At the r²SCAN level, CrFeRh$_{14}$ [P4/mmm, tetragonal] shows a magnetisation of 0.042 T and a spin polarisation at Fermi level of 2 %. At the r2SCAN+U level, NiIrO$_{4}$ [I4$_{1}$md, tetragonal] shows a magnetisation of 0.20 T and a spin polarisation at Fermi level of 35 %. At the r²SCAN level, Sr$_{2}$CrN$_{3}$ [Cmcm, orthorhombic] shows a magnetisation of 0.047 T and a spin polarisation at Fermi level of 59 %. According to r2SCAN+U+rVV10, bonattite (CuSO$_{4}$·3H$_{2}$O) has a magnetisation of 0.090 T. According to r2SCAN+U, V5W(PO4)6 [P1] has a magnetisation of 0.026 T.